At the r2SCAN meta-GGA level, Sr$_{3}$Si$_{5}$ (space group No. 43) shows a Re(ε) at 633 nm of 5.7 and an optical dielectric constant (imaginary part, 633 nm) of 12.
According to r2SCAN meta-GGA, CaMg$_{2}$Au$_{2}$Ga$_{2}$ (space group No. 166) has a Re(ε) at 633 nm of -7.8 and an optical dielectric constant (imaginary part, 633 nm) of 6.7.
According to r2SCAN meta-GGA, Hf$_{3}$MnIr$_{2}$ (space group No. 65) has a Re(ε) at 633 nm of 9.4 and an optical dielectric constant (imaginary part, 633 nm) of 23.
At the r2SCAN meta-GGA level, CaRhIrP$_{2}$ (space group No. 12) shows a Re(ε) at 633 nm of 3.1 and an optical dielectric constant (imaginary part, 633 nm) of 11.
At the r2SCAN meta-GGA level, Ba3CdTe2O9 (space group P-3m1) shows a Re(ε) at 633 nm of 2.2 and an optical dielectric constant (imaginary part, 633 nm) of 1.4.
According to r2SCAN meta-GGA, BaNi$_{4}$Si$_{12}$ (space group No. 204) has a Re(ε) at 633 nm of -2.3 and an optical dielectric constant (imaginary part, 633 nm) of 26.
At the r2SCAN+rVV10 level, Sr$_{2}$CuAsP (space group No. 59) shows a Re(ε) at 633 nm of 7.2 and an optical dielectric constant (imaginary part, 633 nm) of 2.5.
At the r2SCAN meta-GGA level, Ba$_{4}$Mg$_{3}$Au (space group No. 123) shows a Re(ε) at 633 nm of -0.32 and an optical dielectric constant (imaginary part, 633 nm) of 12.
At the r2SCAN meta-GGA level, Sc$_{3}$Ir$_{2}$Sn$_{3}$ (space group No. 189) shows a Re(ε) at 633 nm of -2.3 and an optical dielectric constant (imaginary part, 633 nm) of 17.
At the r2SCAN meta-GGA level, ScTi$_{4}$Pt$_{5}$ (space group No. 123) shows a Re(ε) at 633 nm of -6.3 and an optical dielectric constant (imaginary part, 633 nm) of 21.
At the r2SCAN meta-GGA level, Ti$_{2}$CrAg (space group No. 123) shows a Re(ε) at 633 nm of -0.50 and an optical dielectric constant (imaginary part, 633 nm) of 24.
At the r2SCAN meta-GGA level, SrPt2SnSb (space group P21/m) shows a Re(ε) at 633 nm of -8.0 and an optical dielectric constant (imaginary part, 633 nm) of 15.
According to r2SCAN meta-GGA, Mg2Pd2AgZn5 (space group P4/mbm) has a Re(ε) at 633 nm of -21 and an optical dielectric constant (imaginary part, 633 nm) of 13.
At the r2SCAN meta-GGA level, CaYCu$_{4}$ (space group No. 44) shows a Re(ε) at 633 nm of -11 and an optical dielectric constant (imaginary part, 633 nm) of 15.
According to r2SCAN meta-GGA, Y$_{3}$IrSi$_{3}$ (space group No. 12) has a Re(ε) at 633 nm of 6.9 and an optical dielectric constant (imaginary part, 633 nm) of 12.
According to r2SCAN meta-GGA, NiIrZnSn (space group F-43m) has a Re(ε) at 633 nm of -1.9 and an optical dielectric constant (imaginary part, 633 nm) of 12.
According to r2SCAN meta-GGA, YNiP (space group P-6m2) has a Re(ε) at 633 nm of -3.1 and an optical dielectric constant (imaginary part, 633 nm) of 11.
At the r2SCAN meta-GGA level, Nb$_{5}$Al$_{2}$Sb (space group No. 140) shows a Re(ε) at 633 nm of 4.2 and an optical dielectric constant (imaginary part, 633 nm) of 21.
According to r2SCAN meta-GGA, Ba$_{4}$Zn$_{3}$Si$_{5}$ (space group No. 187) has a Re(ε) at 633 nm of 3.6 and an optical dielectric constant (imaginary part, 633 nm) of 9.7.
According to r2SCAN meta-GGA, Sc$_{3}$CuSi$_{3}$ (space group No. 12) has a Re(ε) at 633 nm of 7.9 and an optical dielectric constant (imaginary part, 633 nm) of 17.
At the r2SCAN meta-GGA level, TiNi$_{7}$Sb$_{2}$As$_{2}$ (space group No. 139) shows a Re(ε) at 633 nm of -9.4 and an optical dielectric constant (imaginary part, 633 nm) of 23.
At the r2SCAN meta-GGA level, ScTa$_{2}$Ru$_{3}$ (space group No. 123) shows a Re(ε) at 633 nm of 13 and an optical dielectric constant (imaginary part, 633 nm) of 22.
At the r2SCAN meta-GGA level, MgTiRhZn (space group No. 99) shows a Re(ε) at 633 nm of 8.8 and an optical dielectric constant (imaginary part, 633 nm) of 21.
According to r2SCAN meta-GGA, Ca2PdCu3Ge4 (space group P-4m2) has a Re(ε) at 633 nm of -12 and an optical dielectric constant (imaginary part, 633 nm) of 9.8.